{"compound": "G-phase Nb6Fe16Si7", "method": "r2SCAN", "net magnetic moment μ [μ_B/atom]": 0.00}
{"compound": "Ta2VO6 (010) surface", "space_group": "C2/m", "system": "film thickness 7.4 Å", "method": "r2SCAN", "remark": "doubtful: two programs disagree under PBEsol", "net magnetic moment μ [μ_B/atom]": 0.33}
{"compound": "MgCoNi", "space_group": "Amm2", "method": "r2SCAN", "net magnetic moment μ [μ_B/atom]": 0.66}
{"compound": "Na2MgCo3O8", "space_group": "C2/m", "method": "r2SCAN+U", "net magnetic moment μ [μ_B/atom]": 0.07}